DFT results

We ran PBEsol on Ta3HfW2 in P4/mmm (remark: without LO-TO splitting) and found that its highest zone-center phonon frequency is 181 cm⁻¹.
When CeMgPa2O8 in I-4m2, no. 119 is calculated with r²SCAN, the shear modulus is 64.0 GPa, the Young's modulus is 173 GPa, the Poisson ratio is 0.35, the density is 8.30 g/cm³, the hydrostatic bulk modulus is 196 GPa and the universal anisotropy index is 2.9.
When Al incorporated on the Si sublattice in CaZnSi2O6 clinopyroxene (growth conditions giving the lowest defect formation energy) is calculated with r2SCAN with HSE06 band edges, the formation energy with Fermi level in mid gap is 0.37 eV.
We ran r²SCAN on SrZn2AlSn in I4mm, no. 107 and found that its field gradient Vzz (Sr) is 1.99 ×10²¹ V/m², its field gradient's asymmetry (Sr) is 0.00, its quadrupole coupling size (Sr) is 14.7 MHz, its highest NQR line (Sr) is 2.45 MHz, its field gradient Vzz (Zn) is -3.33 ×10²¹ V/m² and its field gradient's asymmetry (Zn) is 0.36.
We ran r²SCAN on Sc2Mg3AgAu2 in P-4m2, no. 115 and found that its interband ε2 (3 eV) is 10 and its interband ε2 (5 eV) is 9.9.
We ran HSE06 on Ni3PdC in Pm-3m, no. 221 and found that its lowest optical phonon at the zone centre (negative if imaginary) is -159.9 cm⁻¹.
We ran HSE06 on C14H14FNO2 in P-1, no. 2 and found that its computed band gap is 5.1 eV.
We ran r2SCAN+rVV10 on Ba2ZnInN in P21/m, no. 11 and found that its nearest neighbours (Zn–N) is 1.92 Å, its nearest neighbours (Ba–N) is 2.67 Å and its nearest neighbours (Zn–In) is 2.74 Å.
We ran MACE-MPA-0 (machine-learned potential) on Pt4Cu3AgAs8 in P-3m1, no. 164 (remark: without LO-TO splitting) and found that its highest zone-center phonon frequency is 226 cm⁻¹.
We ran r2SCAN+rVV10 shifted to the HSE06 gap on Hg(NO3)I in Pnma and found that its refractive index at long wavelengths is 1.98, its electronic permittivity is 3.91, its refractive index at 589 nm is 2.05, its birefringence at long wavelengths is 0.142, its birefringence at 589 nm is 0.170 and its Abbe number is 18.
When La2NiCuC in P4/mmm, no. 123 is calculated with r²SCAN, the mean Bader basin volume (La) is 23.0 Å³, the mean Bader basin volume (Ni) is 17.6 Å³, the mean Bader basin volume (Cu) is 25.9 Å³ and the mean Bader basin volume (C) is 13.2 Å³.
We ran HSE06 with spin–orbit coupling on hole carriers in LaYZn2As2O2 in P4mm, no. 99 and found that its Seebeck coefficient at 600 K (doping 1e+18 per cm³) is 613 μV/K, its Seebeck coefficient at 600 K (doping 1e+19 per cm³) is 418 μV/K, its Seebeck coefficient at 600 K (doping 1e+20 per cm³) is 238 μV/K and its Seebeck coefficient at 600 K (doping 1e+21 per cm³) is 88 μV/K.
When Y4Pd3Sn in Pmm2, no. 25 is calculated with r²SCAN, the states at the Fermi level is 0.75 per eV per atom.
We ran r2SCAN+rVV10 shifted to the HSE06 gap on Cs2Pt3US6 in Fmmm and found that its computed onset above band gap is 0.06 eV, its onset of direct absorption at 10 per μm is 3.37 eV, its direct absorption at 589 nm is 0.00 per μm and its efficiency of an ideal solar cell 0.5 μm thick by direct absorption is 15.2 %.
When PdTcI6 in C2/m is calculated with HSE06, the computed band gap is 1.0 eV.
When Gd2VO4(AsO4) in I-4m2, no. 119 is calculated with r²SCAN, the electron density of states mass is 1.5 m_e, the effective density of conduction states at 300 K is 4.8e+19 per cm³, the distance to the next conduction band of its spin is 0.22 eV, the distance to the conduction bottom of the other spin is 0.07 eV, the hole mass is 4.1 m_e and the hole density of states mass is 7.8 m_e.
We ran r²SCAN on Th2PON in P3m1, no. 156 (remark: without LO-TO splitting) and found that its highest zone-center phonon frequency is 498 cm⁻¹.
We ran r²SCAN on LuAg6O8Cl in Fm-3m, no. 225 and found that its permittivity at 633 nm (ε1) is 4.6 and its permittivity at 633 nm (ε2) is 6.8.
When Mg4In5Al in P4/m is calculated with r²SCAN, the shear modulus is 15 GPa and the Young's modulus is 41 GPa.
When Cs2EuBr2Cl2 in I4/mmm, no. 139 is calculated with r2SCAN+rVV10, the mean electron effective mass is 0.53 electron masses.
When C28H26N4NiO10 in P-1, no. 2 is calculated with r2SCAN+rVV10, the energy above hull is 183 meV/atom, the cohesive energy is 5.11 eV/atom and the density is 1.59 g/cm³.
We ran HSE06 on Mg30CoFeO32 in P4/mmm and found that its computed band gap is 3.1 eV.
When N incorporated on the S sublattice in Ga2TeS4 in I4/m, no. 87 is calculated with r2SCAN+rVV10 with HSE06 band edges (remark: further charges may be stable), the transition level above valence band (0/-1) is 0.67 eV and the transition level below conduction band (0/-1) is 1.92 eV.
When the (0001) surface of C14 MgCo2 in P63/mmc is calculated with r²SCAN, the work function is 3.4 eV.
We ran r2SCAN+U on BaFe(BO3)2 in P-1 and found that its hole mass (at 11° from [110]) is 2.4 m_e, its hole mass (at 17° from [1−10]) is 8.5 m_e and its hole mass (at 14° from the normal to the ab plane) is 15 m_e.
We ran r2SCAN+rVV10 on Ca(BC4N4)2·3H2O in P-1, no. 2 and found that its electron mass within layers is 11 m_e, its electron density of states mass is 9.9 m_e, its effective density of conduction states at 300 K is 7.9e+20 per cm³, its distance to the next conduction band is 0.01 eV, its hole mass within layers is 41 m_e and its hole density of states mass is 17 m_e.
When Ti2NbTe6 in C2/m is calculated with r2SCAN+rVV10, the formation energy is -0.7 eV per atom.
When MnNi3Ga in C2/c, no. 15 is calculated with r²SCAN, the electrons per atom (filled shells, Mn 3d) is 5.6, the band centre from the Fermi level (filled shells, Mn 3d) is -2.86 eV, the electrons per atom (filled shells, Ni 3d) is 8.9, the band centre from the Fermi level (filled shells, Ni 3d) is -2.01 eV, the electrons per atom (filled shells, Ga 4s) is 1.3 and the band centre from the Fermi level (filled shells, Ga 4s) is -7.77 eV.
When Rh2PdSb in I4/mmm, no. 139 is calculated with r²SCAN, the formation energy is -0.3 eV per atom.
When MnPO4 in C2/c, no. 15 (at 300 kelvin) is calculated with r2SCAN+U, the cubic forces at classical thermal displacements percent of harmonic is 13, the four phonon percent of heat carrying phonons scattering is 12 and the tunnelling percent of conductivity is 4.
We ran r2SCAN+rVV10 on NH4MgBr3 in P63 and found that its field gradient Vzz (N) is 0.30 ×10²¹ V/m², its field gradient's asymmetry (N) is 0.00, its quadrupole coupling size (N) is 0.150 MHz, its highest NQR line (N) is 0.113 MHz, its field gradient Vzz (Mg) is -0.186 ×10²¹ V/m² and its field gradient's asymmetry (Mg) is 0.00.
When DyPt3B in P4mm is calculated with HSE06, the undoped Seebeck coefficient (300 K) is 2 μV/K, the undoped Seebeck coefficient (600 K) is 3 μV/K and the undoped Seebeck coefficient (900 K) is 3 μV/K.